DFT results

With r²SCAN, we obtain for BiTiNbO6 (bismuth titanium niobium oxide) (P1) an effective LO phonon energy ħω_LO of 71 meV.

Calculations on Li2SiO3 (Cmc21) with r²SCAN yield an effective LO phonon energy ħω_LO of 91 meV.